intermetallic Hf5ZrIn6 [No. 71] was studied in DFT (r2SCAN), where its average Bader charge of Hf equals 0.79 e, its average Bader charge of Zr equals 0.88 e and its average Bader charge of In equals -0.80 e.

Within DFT (r2SCAN), EuMg3SiN4 [No. 88] is found to have an average Bader charge of Eu of 1.41 e, an average Bader charge of Mg of 1.68 e, an average Bader charge of Si of 3.11 e and an average Bader charge of N of -2.39 e.

Within DFT (r2SCAN), Ti3CTe [No. 63] is found to have an average Bader charge of Ti of 1.24 e, an average Bader charge of C of -2.20 e and an average Bader charge of Te of -1.52 e.

Within DFT (r2SCAN), CuNpSe2 [P21/c] is found to have an average Bader charge of Cu of 0.34 e, an average Bader charge of Np of 1.77 e and an average Bader charge of Se of -1.06 e.

Within DFT (r2SCAN), Ta2Si2O8(SO4) [No. 9] is found to have an average Bader charge of Ta of 3.14 e, an average Bader charge of Si of 3.35 e, an average Bader charge of S of 4.18 e and an average Bader charge of O of -1.43 e.

Sr2ScSbO6 [No. 87] was studied in DFT (r2SCAN), where its average Bader charge of Sr equals 1.63 e, its average Bader charge of Sc equals 2.11 e, its average Bader charge of Sb equals 3.07 e and its average Bader charge of O equals -1.41 e.

Within DFT (r2SCAN), La2Ni3PtP4 (lanthanum nickel platinum phosphide) [No. 115] is found to have an average Bader charge of La of 1.59 e, an average Bader charge of Ni of 0.00 e, an average Bader charge of Pt of -0.66 e and an average Bader charge of P of -0.63 e.

LaY2Sn [Cmcm] was studied in DFT (r2SCAN), where its average Bader charge of La equals 1.26 e and its average Bader charge of Sn equals -2.26 e.

LaNi4Ir [Cmmm] was studied in DFT (r2SCAN), where its average Bader charge of La equals 1.53 e, its average Bader charge of Ni equals -0.16 e and its average Bader charge of Ir equals -0.90 e.

Within DFT (r2SCAN), Mg3IrIn3Ge2 [P-62m] is found to have an average Bader charge of Mg of 1.58 e, an average Bader charge of Ir of -2.14 e, an average Bader charge of In of 0.20 e and an average Bader charge of Ge of -1.59 e.

ScPtAl [Pnma] was studied in DFT (r2SCAN), where its average Bader charge of Sc equals 1.63 e, its average Bader charge of Pt equals -3.34 e and its average Bader charge of Al equals 1.71 e.

C4H11NO6P2 [No. 2] was studied in r2SCAN+rVV10, where its average Bader charge of C equals -0.16 e, its average Bader charge of H equals 0.31 e, its average Bader charge of P equals 3.66 e, its average Bader charge of O equals -1.50 e and its average Bader charge of N equals -1.10 e.

Li3CoH6 [C2/m] was studied in DFT (r2SCAN), where its average Bader charge of Li equals 0.89 e, its average Bader charge of Co equals 0.40 e and its average Bader charge of H equals -0.51 e.

Within DFT (r2SCAN), GdB6 [Pm-3m] is found to have an average Bader charge of Gd of 1.82 e and an average Bader charge of B of -0.30 e.

intermetallic PdAl2 [No. 62] was studied in DFT (r2SCAN), where its average Bader charge of Pd equals -2.96 e and its average Bader charge of Al equals 1.48 e.

Within DFT (r2SCAN), intermetallic MgFe3Rh4 [No. 166] is found to have an average Bader charge of Mg of 1.60 e, an average Bader charge of Fe of 0.66 e and an average Bader charge of Rh of -0.89 e.